1. double perovskite Ba2NiMoO6 (Fm-3m): r²SCAN+U magnetic moment 0.0 μB/atom
2. L10 PtV: r²SCAN magnetic moment 0.0 μB/atom
3. Ta2WVO8 (P3m1): rev-vdW-DF2 (remark: doubtful) magnetic moment 0.1 μB/atom
4. Ni3CoLa4O10 (P-1): GGA-PBEsol magnetic moment 0.2 μB/atom
5. Co6LuGe6 (P6/mmm): r²SCAN magnetic moment 0.0 μB/atom
6. Au2NiF12 (R-3): r²SCAN+rVV10 (remark: the magnetic order is undecided) magnetic moment 0.1 μB/atom
7. GaPdZr2 (Amm2): r²SCAN magnetic moment 0.1 μB/atom
8. SmRbO2 (R-3m): r²SCAN (remark: 4f moments left out) magnetic moment 0.0 μB/atom
9. NiV2N2H6O6 (Pnma): r²SCAN+U magnetic moment 0.1 μB/atom
10. ZnMgO2 (P3m1): HSE magnetic moment 0.0 μB/atom
11. Cr2SrC2 (I4/mmm): SCAN magnetic moment 0.8 μB/atom
12. NbAmCu2Ra2O8 (P4/mmm): r²SCAN magnetic moment 0.0 μB/atom
13. Bi3TiO7 (C2221): r²SCAN (remark: the magnetic order is undecided) magnetic moment 0.0 μB/atom
14. TiCsSe2 (C2/c): PBE0 magnetic moment 0.2 μB/atom
15. VTa4Si3 (I4/mcm): r²SCAN magnetic moment 0.0 μB/atom
16. Nb2WCr (P4/mmm): r²SCAN magnetic moment 0.0 μB/atom
17. CrTl2KBr6 (R-3): r²SCAN+U+rVV10 magnetic moment 0.3 μB/atom
18. Ti3Ni4In (P4/mmm): r²SCAN magnetic moment 0.0 μB/atom
19. tetragonal ZrOS: HSE magnetic moment 0.0 μB/atom
20. CoPuC2 (Amm2), +1.5% biaxial strain in the (001) plane: PBEsol+SOC magnetic moment 1.1 μB/atom
21. Au3Cu3Co2 (P2/m): r²SCAN magnetic moment 0.5 μB/atom
22. L12 Fe3Ga (Pm-3m), +4.5% shear strain between [001] and [110]: rMS-RPBEl magnetic moment 1.8 μB/atom
23. Cu2SrTe2 (Pnma): r²SCAN magnetic moment 0.0 μB/atom
24. CdGdCsSe3 (Cmcm): r²SCAN+rVV10 magnetic moment 0.0 μB/atom